DFT results

orthorhombic Ca4Ir2RhPtN4 (Fmmm, No. 69) was studied in PET-OMat-S (machine-learned potential), where its cell volume equals 812.4 Å³ and its number of formula units Z equals 4. tetragonal Mg5NiPt2O8 (P4/mmm, No. 123) was studied in r2SCAN+U, where its unit cell volume (16 atoms) equals 175.7 Å³. hexagonal Ag3In (P-6m2, No. 187) was studied in PET-OMAD-S (machine-learned potential), where its conventional cell volume equals 72.58 Å³ and its number of atoms in the cell equals 4. tetragonal K2In3 (I4/mmm, No. 139) was studied in r2SCAN+D3(BJ)-ATM, where its cell volume (20 atoms) equals 701.8 Å³.